formula & symmetry & functional & result \\
\hline
monoclinic PaKRb2Se4 & P2/m & r2SCAN+rVV10 shifted to the HSE06 gap & calculated offset of the absorption onset above the band gap 0.39 eV; absorption threshold for vertical transitions at α = 10 μm⁻¹ 3.21 eV; direct optical absorption coefficient α at λ = 589 nm 0.00 per μm; ideal PCE at 0.5 μm absorber thickness (direct transitions only) 8.6 % \\
triclinic C14H17N3O3 & P-1 & r2SCAN+rVV10 shifted to the HSE06 gap & calculated offset of the absorption onset above the band gap 0.05 eV; absorption threshold for vertical transitions at α = 10 μm⁻¹ 3.53 eV; direct optical absorption coefficient α at λ = 589 nm 0.00 per μm; ideal PCE at 0.5 μm absorber thickness (direct transitions only) 10.0 % \\
orthorhombic AlCuSeS & I212121 & r2SCAN shifted to the HSE06 gap & calculated offset of the absorption onset above the band gap 0.15 eV; absorption threshold for vertical transitions at α = 10 μm⁻¹ 3.84 eV; direct optical absorption coefficient α at λ = 589 nm 0.00 per μm; ideal PCE at 0.5 μm absorber thickness (direct transitions only) 7.3 % \\
monoclinic C10H6N2O4S2 & P21/c & r2SCAN+rVV10 shifted to the HSE06 gap & calculated offset of the absorption onset above the band gap 0.00 eV; absorption threshold for vertical transitions at α = 10 μm⁻¹ 1.83 eV; ideal PCE at 0.5 μm absorber thickness (direct transitions only) 22.1 % \\